With r²SCAN, we obtain for Y2GaSi in P2_1/m a d_NN(Ga–Si) of 2.53 Å and a d_NN(Y–Si) of 3.00 Å. With r²SCAN, we obtain for Na2Li2TaO4 in C2/m an E_form of -2.24 eV/atom. With r²SCAN, we obtain for the 99Ru Mössbauer spectrum of Ru2GaSn in Fm-3m a Ru Mössbauer isomer shift with respect to ruthenium metal of -0.70 mm/s and a quadrupolar coupling constant at the Ru nucleus of 0.00 mm/s. With r²SCAN, we obtain for Sr3Ni2In3 in Cmcm a d_NN(Ni–In) of 2.62 Å, a d_NN(Sr–In) of 3.25 Å and a d_NN(Sr–Ni) of 3.30 Å. Calculations on KCuCoCl5 in C2/c with HSE yield a highest Co on-site moment magnitude within atom-centered spheres of 2.59 Bohr magnetons, a highest Cu on-site moment magnitude within atom-centered spheres of 0.66 Bohr magnetons and a highest Cl on-site moment magnitude within atom-centered spheres of 0.12 Bohr magnetons. Calculations on Ca2NiO4 in I4/mmm with r²SCAN yield a magnetic moment of 0.01 μ_B/atom. Calculations on NaRuFeP2 in I-4m2 with PBEsol+DMFT yield a long-time d-shell moment in the paramagnet (maximum over sites) of 0.391 Bohr magnetons, a largest instantaneous d-shell magnetic moment of 1.742 Bohr magnetons and a quasi-particle mass in units of the bare band mass of 1.371. With r²SCAN, we obtain for Mg5Zn4Sn in P4/mmm an average Bader volume per Mg atom of 6.7 Å3, an average Bader volume per Zn atom of 29.1 Å3 and an average Bader volume per Sn atom of 36.5 Å3. With HSE, we obtain for the Si_Al defect in Cu2AlBSe4 in I-4 a trap level E_t − E_v (+/−) of 1.70 eV and a trap depth E_c − E_t (+/−) of 0.93 eV. With r²SCAN, we obtain for Sr2ZrAlO6 in Fm-3m a lattice constant a of 7.931 Å, a volumetric mass density of 5.185 g/cm³ and an average distance from each atom to its closest neighbor of 2.094 Å. With r²SCAN, we obtain for Mg2Sn in Pnma a mean Bader charge on magnesium atoms of 1.49 e and a mean Bader charge on tin atoms of -2.98 e. Calculations on K3Al2H9 in P6_3/mmc with r²SCAN yield an electron effective mass m_n* (density of states) of 0.95 m0, a N_C (300 K) of 2.3e+19 cm⁻³, an energy separation to the next conduction band of 0.00 eV, a m_h of 1.4 m0, a density-of-states mass m_d* for holes of 3.0 m0 and an effective valence band density of states (300 K) of 1.3e+20 cm⁻³. With r²SCAN, we obtain for RbAlBr6 in P1 a lowest zone-center optical phonon frequency (negative if imaginary) of 17.41 1/cm. With r²SCAN, we obtain for La31Ti in Pm-3m a largest local moment of 2.18 Bohr magnetons, a μ_0M of 0.00 T, a spin polarization ratio at the Fermi energy (absolute value) of 0.00 % and a magnetic energy difference ΔE = E_other − E_FM (lowest-energy other order) of -562 meV per magnetic atom. Calculations on AuZn2Sn in P4/mmm with HSE (remark: doubtful: it includes the strain energy of another functional's geometry) yield an E_form of 0.03 eV/atom. With HSE, we obtain for a (001) slab of Sc2WO6 in P4_2/mnm (terminated by Sc over 2 O, from the bulk band edges) a surface electron affinity (EA) of 1.42 eV. Calculations on Te_As-Va_As in GaAs with HSE (remark: the host may rearrange around Te_As–v_As(0); Te_As–v_As can rearrange into a lower defect; v_As can rearrange into a lower defect) yield an E_bind for Te_As^{+} + Va_As^{-} -> (Te_As–Va_As)^{0} (isolated defects minus complex) of 0.63 eV. Calculations on Ca6Sn2NH in Fm-3m (at 600 K) with r²SCAN yield a cubic anharmonic force as a percentage of the harmonic force at classical thermal displacements of 22, a percentage contribution of four-phonon processes to the scattering of heat-carrying phonons of 22 and an off-diagonal contribution to lattice thermal conductivity in percent of 13. With r2SCAN+rVV10, we obtain for stannite Ag2CdGeSe4 in I-42m an in-plane electron effective mass m*_ab of 0.064 m0 and an effective electron mass in the c direction of 0.097 m0. With r²SCAN, we obtain for Ca3SbN in P6_3/mmc an E_form of -1.29 eV/atom. Calculations on BaSm2ZnO5 in Pnma with r²SCAN yield an effective hole mass parallel to b of 0.62 m0, a hole effective mass along a of 0.83 m0 and a c-axis hole effective mass of 11 m0. Calculations on the Va_Zr^{0} defect (next to 1 Nb, 12 Zn and 3 Zr) in HfZr2NbZn8 in Cm (36-atom cell, from the pure elements) with HSE (remark: doubtful: it includes the strain energy of another functional's geometry) yield a ΔE_f of 1.75 eV. Calculations on Mg on In's site in Cs2RbInP2 in Ibam with r2SCAN+rVV10 with HSE06 band edges (remark: further charges may be stable) yield a trap level E_t − E_v (0/−) of 0.50 eV and a trap depth E_c − E_t (0/−) of 1.05 eV. Calculations on Ca2Pd4GeSb3 in P-4m2 with r²SCAN yield a L* of 79, a CIELAB red-green coordinate a* of -1, a CIELAB b* (+ yellow, − blue) of 33 and a C* (CIELAB color) of 33.